DFT results

When a Nb-for-Zr substitution (NbZr) in MgZrN2 [I41/amd] is calculated with DD-RSH-CAM, the trap level Et − Ev (+/0) is 1.75 eV and the trap depth Ec − Et (+/0) is 0.00 eV. We ran SCAN0 on Ag2AlBO4 [I-4] and found that its calculated lowest direct bandgap is 3.849 eV.